First-principles data

TbIrBe2Si (space group I4mm) by DFT (PBE) (remark: 4f moments left out) => net magnetic moment μ 0.00 μ_B/atom
TbPtIn (space group P-62m, No. 189) by DFT (PBE) => B_0 100 GPa